First-principles data

Within DFT (r2SCAN), NaIrIn3 (space group Cmmm) is found to have a colour CIELAB (L*) of 79, a colour CIELAB (a*) of -1, a colour CIELAB (b*) of 1 and a colour CIELAB (C*) of 1. tetragonal Zn2Mg3 (space group #136) was studied in DFT (r2SCAN), where its colour CIELAB (L*) equals 93, its colour CIELAB (a*) equals -1, its colour CIELAB (b*) equals 0.00 and its colour CIELAB (C*) equals 1. Within r2SCAN+rVV10, CaHfSb2 (space group R3m) is found to have a colour CIELAB (L*) of 66, a colour CIELAB (a*) of 0.00, a colour CIELAB (b*) of -3 and a colour CIELAB (C*) of 3. Within DFT (r2SCAN), hexagonal AlAgCuMg3Y3 (space group #174) is found to have a colour CIELAB (L*) of 85, a colour CIELAB (a*) of -3, a colour CIELAB (b*) of 7 and a colour CIELAB (C*) of 7.